DFT results

| crystal | symmetry | functional | result |
|---|---|---|---|
| Ta$_5$Ge$_3$ | P6$_3$/mcm, hexagonal | r²SCAN | conventional cell volume (16 atoms) 265.6 Å³ |
| Co$_4$ZrP$_2$ | P4$_2$/mnm, tetragonal | r²SCAN | conventional cell volume (Z = 2) 167.7 Å³ |
| AgNa$_2$As | Cmcm, orthorhombic | r2SCAN+rVV10 | conventional cell volume (16 atoms) 356.5 Å³ |
| Al$_4$Zn$_2$Y$_2$SiGe | Amm2, orthorhombic | GGA-PBEsol | conventional cell volume (20 atoms) 359.1 Å³ |
| Ag$_4$SrBa$_3$Te$_6$ | Cm, monoclinic | GGA-PBEsol | conventional cell volume 874.9 Å³; number of atoms in the cell 28 |
| LiSr2RhH6 | Fm-3m | GGA-PBEsol | conventional cell volume (40 atoms) 440.8 Å³; volume per atom 11.02 Å³ |
| SnGeBi$_2$Te$_5$ | Cm, monoclinic | GGA-PBEsol | conventional cell volume 584.0 Å³; number of atoms in the cell 18 |
| ScInZnSe3 | Cmcm | r²SCAN | conventional cell volume (24 atoms) 596.6 Å³; volume per atom 24.86 Å³ |